Calculated properties

triclinic C₁₆H₁₉ClO₂S (No. 2) by r2SCAN+rVV10 → Cl quadrupolar coupling constant CQ (absolute value) 68.9 MHz, highest NQR transition frequency for Cl 34.5 MHz
monoclinic CeErRb₂Se₄ (No. 10) by r2SCAN+rVV10 shifted to the HSE06 gap (remark: 4f levels left out) → direct absorption onset at α = 1 μm⁻¹ 2.99 eV, calculated absorption threshold measured from the band-gap energy 0.15 eV, direct absorption onset at α = 10 μm⁻¹ 4.86 eV, α_dir(589 nm) 0.00 per μm, η_max of an ideal 0.5 μm thick solar cell (direct transitions only) 3.0 %
cubic Dy₂O₃, carbon-for-oxygen substitution (C_{O}), at the chemical potential limit most favorable to the defect by r2SCAN with HSE06 band edges → defect formation energy ΔHD,q (q = +4, EF = EV) -7.08 eV, defect formation energy ΔHD,q (q = +3, EF = EV) -4.71 eV, defect formation energy ΔHD,q (q = +2, EF = EV) -2.30 eV, defect formation energy ΔHD,q (q = +1, EF = EV) 0.72 eV, defect formation energy ΔHD,q (q = -1, EF = EV) 6.95 eV, defect formation energy ΔHD,q (q = -2, EF = EV) 11.09 eV
monoclinic AlInO₄Sn (No. 14) by r2SCAN+rVV10 → V/N 12.8 Å³/atom
monoclinic EuAt₂·2H₂O (No. 15) by r2SCAN shifted to the HSE06 gap → direct absorption onset at α = 1 μm⁻¹ 3.87 eV, calculated absorption threshold measured from the band-gap energy 1.02 eV, direct absorption onset at α = 10 μm⁻¹ 4.25 eV, α_dir(589 nm) 0.00 per μm, η_max of an ideal 0.5 μm thick solar cell (direct transitions only) 0.6 %
monoclinic AgAl₆CuTa₄ (No. 12) by r2SCAN → lowest zone-centre optic mode frequency (negative when imaginary) 82.56 cm-1
cubic AlCuNiSc (No. 216) by PBEsol → V/N 13.9 Å³/atom
tetragonal BiCa₃P (No. 127) by r2SCAN+rVV10 shifted to the HSE06 gap → calculated absorption threshold measured from the band-gap energy 0.37 eV, direct absorption onset at α = 10 μm⁻¹ 1.80 eV, α_dir(589 nm) 17 per μm, η_max of an ideal 0.5 μm thick solar cell (direct transitions only) 22.7 %
γ-N, at a pressure of 3 GPa by rVV10 (remark: doubtful: two programs disagree under rVV10) → V/N 14.9 Å³/atom
cubic FeO₆Sr₂Y (No. 225) by r2SCAN → net spin moment 0.30 Bohr magnetons per atom
Ba2Bi2O5 (P21/c), Sn on Bi's site by r2SCAN with HSE06 band edges → ZPL (h⁺ capture at q = -1) 1.48 eV, structural relaxation energy after a defect of charge -1 captures a hole 0.85 eV, mean phonon energy of the q → q + 1 hole-capture transition with q = -1 36 meV, HR factor S, lower limit (h⁺ capture, charge state -1) 23.8, ΔEb (classical, nonradiative hole capture, q = -1) 0.12 eV, photoluminescence peak energy for radiative recombination of a valence-band hole with the defect in charge state -1 0.63 eV
orthorhombic Ir₃Si₄ (No. 62) by r2SCAN (remark: metallic, and in good metals electrons carry most of the heat) → K/G 2.00, speed of longitudinal sound waves 5.67 km s⁻¹, shear sound velocity 3.11 km s⁻¹, mean acoustic wave velocity 3.46 km s⁻¹, Debye temp. 423 K, theoretical minimum κL 1.1 W/m-K
rhombohedral In₃Sc₃Se₈Zr (No. 166), nickel-for-zirconium substitution (Ni_{Zr}) by r2SCAN+rVV10 with HSE06 band edges (remark: further charges may be stable) → number of unpaired electrons (q = -2) 2
monoclinic C₄H₄N₆O₅ (No. 14) by r2SCAN+rVV10 → number of electrons in occupied 2p states per C atom 2.2, carbon 2p band centre (filled states only, valence band top at zero) -6.77 eV, number of electrons in occupied 1s states per H atom 0.4, hydrogen 1s band centre (filled states only, valence band top at zero) -8.33 eV, number of electrons in occupied 2p states per O atom 4.4, oxygen 2p band centre (filled states only, valence band top at zero) -3.85 eV
film of PrOCl (001) on Ge (100) by r2SCAN+rVV10 → work of separation (WoS) 0.379 J/m², shortest nearest-neighbor distance across the interface 3.50 angstrom, interface dipole Δ 0.924 eV
4H-CSi, oxygen–titanium defect pair (Oᵢ–Ti_{Si}) by HSE06 (remark: shallow levels aren't counted) → highest stable q 1 e, q_min (most negative stable charge) -2 e
P-4m2 CdZnTe2(100) [zincblende (110)] on R-3c LaAlO3(10-14) by r2SCAN+rVV10 with HSE06 band edges → valence-band offset (CdZnTe₂ minus LaAlO₃) 2.84 eV, conduction-band offset (CdZnTe₂ minus LaAlO₃) -0.88 eV
rhombohedral AlBiS₆Sb₂ (No. 160) by HSE06+D3(BJ) → calculated band gap 0.97 eV
monolayer ZrSe₂ stacked on monolayer SnS₂ by r2SCAN+rVV10 with HSE06 band edges (remark: this method failed a lab check: barrier for holes) → valence-band offset (SnS₂ minus ZrSe₂) -1.379 eV
Ra2Cu2NpSe5 (C2/m) by r2SCAN+rVV10 → mean atoms-in-molecules (AIM) basin volume for Ra 30.3 Å^3, mean atoms-in-molecules (AIM) basin volume for Cu 14.6 Å^3, mean atoms-in-molecules (AIM) basin volume for Np 20.2 Å^3, mean atoms-in-molecules (AIM) basin volume for Se 31.7 Å^3
trigonal CdMg₂O₃ (No. 164), magnesium self-interstitial (Mgᵢ) by r2SCAN with HSE06 band edges (remark: further charges may be stable) → ZPL (h⁺ capture at q = +1) 2.80 eV, structural relaxation energy after a defect of charge +1 captures a hole 0.68 eV, photoluminescence peak energy for radiative recombination of a valence-band hole with the defect in charge state +1 2.12 eV, emission linewidth at 300 K for hole capture by the +1 charge state 0.57 eV
orthorhombic AlGeIr₂MgRh (No. 62), (001)-oriented surface by RPBE → adsorption energy of atomic hydrogen at the GGA-RPBE level -0.63 eV, OH adsorption energy using the revised PBE functional of Hammer, Hansen and Nørskov -0.08 eV, H adsorption energy minus OH adsorption energy (RPBE) -0.56 eV
orthorhombic BFMg₂O₃ (No. 62), (110)-oriented surface, a half layer of O termination above B by r2SCAN → surface formation energy 1.04 J/m²
CuTaF6 (C2/m) by r2SCAN+rVV10 → Cu-site Vzz -4.33 ×10²¹ V/m², EFG asymmetry (Cu) 0.52, Cu quadrupolar coupling constant CQ (absolute value) 23.0 MHz, highest NQR transition frequency for Cu 12.0 MHz, Ta-site Vzz 19.6 ×10²¹ V/m², EFG asymmetry (Ta) 0.65
tetragonal Se₅SnSr₄ (No. 79), calculated at 300 K by r2SCAN+rVV10 → κ_lat 3.0 W/m-K, κ_lat without phonon-isotope scattering 3.0 W/m-K, κL at 100 nm grain size 2.2 W/m-K, lattice component of thermal diffusivity 2.2 mm²/s, constant-volume heat capacity 1.34 MJ/(m³ K), anharmonic phonon linewidth as a percentage of phonon frequency (weighted by heat capacity) 3.0
LiYbSb (Pnma) by r2SCAN with spin–orbit coupling (remark: The undoped crystal's own electrons and holes change the coefficient by 10 μV/K or more up to 10²¹ per cm³ at 300 K, up to 10²¹ at 600 K and up to 10²¹ at 900 K, and the second set's often at heavier doping and lower temperature too. Those values, of which some even have their sign reversed, hang on the overlap, and on giving electrons and holes the same relaxation time. r2SCAN can close a real gap; The holes are so heavy that they may hop rather than move in bands, which the calculation assumes) → intrinsic S at 300 K -76 μV/K, intrinsic S at 600 K -78 μV/K, intrinsic S at 900 K -73 μV/K
Ca2MoO5 (C2), at 600 K by r2SCAN → lattice thermal conductivity κL in the a direction 3.0 W/m-K, lattice thermal conductivity along the b axis 2.2 W/m-K, κL along c 3.3 W/m-K
triclinic O₁₂Sc₄Ti₃ (No. 1) by r2SCAN → barrier height for polarisation switching, upper bound 76.7 meV/atom, polar double-well depth (upper bound) 76.7 meV/atom, ideal polarisation reversal field (upper limit) 35.6 MV/cm, energy of the nonpolar reference structure relative to the polar phase 76.7 meV/atom
cubic AsCs₃S₄ (No. 217) by AM05 → hole conductivity effective mass (directional harmonic mean) 2.620 m_0
trigonal C₂Ga₂MoTa₃ (No. 156) by r2SCAN → mean atoms-in-molecules (AIM) basin volume for Ta 13.7 Å^3, mean atoms-in-molecules (AIM) basin volume for Mo 13.9 Å^3, mean atoms-in-molecules (AIM) basin volume for Ga 17.9 Å^3, mean atoms-in-molecules (AIM) basin volume for C 10.5 Å^3
monoclinic FI₂KSn (No. 11) by r2SCAN+rVV10 → V/N 31.4 Å³/atom
triclinic F₆K₃Zn (No. 2) by SOGGA (remark: doubtful: a missing or small moment may come from starting with too little spin, or none) → density of electronic states g(E) within roughly 0.2 eV on either side of the Fermi level 1.011 states/eV per atom